Computed values

| crystal | symmetry | method | remark | result |
|---|---|---|---|---|
| Sc4Mg3Pd | P4/mmm | r2SCAN | - | Sc–Pd nearest-neighbor distance 2.88 Å; Sc–Mg nearest-neighbor distance 3.09 Å |
| C10H12N4O5S | #1 | HISS | doubtful | electron effective mass 6.35 m₀ |